Compound	Space group	Functional	Remark	Result
NaLi3H4	Pm-3m, cubic	PBEsol+D3(BJ)	-	unit cell volume 71.50 Å³; number of atoms in the cell 8
Ga2SSeTe	Cm, monoclinic	LDA	-	unit cell volume (10 atoms) 246.9 Å³
Ru2Co3PtAl2	Pmmm, orthorhombic	HSE06	doubtful: it relaxed to a cell whose proportions differ from the given one's by over 8%	unit cell volume (Z = 1) 98.22 Å³; volume per atom 12.28 Å³
MgAs2	I4122, tetragonal	SCAN	-	unit cell volume (12 atoms) 287.3 Å³